[QSGW with the vertex] BeLiP (P4/nmm, no. 129): band gap by QSGW with the vertex = 2.19 eV, least direct gap by QSGW with the vertex = 2.62 eV
[QSGW with the vertex] YTi2O5F (Cm): band gap by QSGW with the vertex = 5.94 eV, least direct gap by QSGW with the vertex = 6.15 eV
[QSGW with the vertex] tetragonal lanthanum oxide chloride (P4/nmm, no. 129): band gap by QSGW with the vertex = 7.01 eV, least direct gap by QSGW with the vertex = 7.01 eV
[QSGW with the vertex] CsAlO2 (caesium aluminate) (Fd-3m, no. 227): band gap by QSGW with the vertex = 8.20 eV, least direct gap by QSGW with the vertex = 8.21 eV
[QSGW with the vertex] MgKAs (P4/nmm, no. 129): band gap by QSGW with the vertex = 2.47 eV, least direct gap by QSGW with the vertex = 2.51 eV